1. monoclinic SiTe₂ (P2₁/c): r2SCAN+rVV10 density 4.66 g/cm³, cohesive energy per atom 3.35 eV/atom [measured: SiTe2 (CdI2 type, P-3m1): density = 4.39 g/cm³ (pycnometry)]
2. monolayer SnO on Ti(0001): r2SCAN+rVV10 with HSE06 band edges (remark: the sheet didn't stay whole; this method failed a lab check: a barrier's change between two contacts, against spectra) n-type Schottky barrier 1.61 eV, p-type Schottky barrier 2.38 eV
3. tetragonal BaCoZn₂Ga (P4/mmm): r2SCAN atomic volume 21.0 Å3/atom
4. monoclinic MgAu(SeO₃)₂ (C2/m): r2SCAN shifted to the HSE06 gap refractive index n at 14° from [100] (λ = 589 nm) 1.88, refractive index at 19° from [001] at a wavelength of 589 nm 2.18, b-axis refractive index at 589 nm 3.15
5. inverse spinel MgIn₂S₄ (Imma): revPBE+D3 (remark: in the model cell's axes, which needn't be the real crystal's) C11 124 GPa, C12 37.9 GPa, C13 64.7 GPa, C33 90.9 GPa, C44 38.6 GPa, C66 13.0 GPa
6. orthorhombic TiRu₃RhAl₃ (Amm2): PBEsol B0 222 GPa
7. tetragonal Y₂AuO₄ (I4/mmm): r2SCAN real part ε1 of the complex permittivity for 633 nm light 0.89, Im(ε) at 633 nm 0.24
8. Y2Ir4GeSi3 (P-4m2): r2SCAN real part ε1 of the complex permittivity for 633 nm light -1.2, Im(ε) at 633 nm 18